First-principles data

Zn7Cu4La3 [C2/m] by r2SCAN meta-GGA -> interband part of Im ε(ω) at a photon energy of 0.5 eV 95, interband part of Im ε(ω) at a photon energy of 0.75 eV 70, interband part of Im ε(ω) at a photon energy of 1 eV 49, interband part of Im ε(ω) at a photon energy of 1.25 eV 34, interband part of Im ε(ω) at a photon energy of 1.5 eV 28, interband part of Im ε(ω) at a photon energy of 2 eV 19
Ga2MoNb2 [P4/mbm] by r2SCAN meta-GGA -> interband part of Im ε(ω) at a photon energy of 3 eV 20, interband part of Im ε(ω) at a photon energy of 5 eV 11
ordered In3.5Ga1.5Sn [P2/m] by r2SCAN meta-GGA -> interband part of Im ε(ω) at a photon energy of 3 eV 9.4, interband part of Im ε(ω) at a photon energy of 5 eV 2.1
ZnFeY2 [P4/mmm] by r2SCAN meta-GGA -> interband part of Im ε(ω) at a photon energy of 3 eV 13, interband part of Im ε(ω) at a photon energy of 5 eV 6.7